Computed values

SrFe4Sb12 (Im-3) was studied in r²SCAN, where its magnetisation μ0M in r2SCAN equals 0.00 T.
orthorhombic ThFe2Al3 (#65) was studied in r²SCAN, where its magnetisation μ0M in r2SCAN equals 0.00 T.